formula; space group; functional; unit cell volume [Å³]; number of formula units Z; volume per atom [Å³]
MgAg2SiS4; Pmn2_1; PBEsol; 336.5; 2; 21.03